First-principles data

DFT-r2SCAN run on CO2 (#136), relaxed from P41212 (remark: doubtful: it includes the strain energy of another functional's geometry) finished: relative total energy (P42/mnm phase taken as zero) = -0.11 meV per atom
WC run on BeO (P63/m) (remark: doubtful: it includes the strain energy of another functional's geometry) finished: relative total energy (P42/mnm phase taken as zero) = 54.31 meV per atom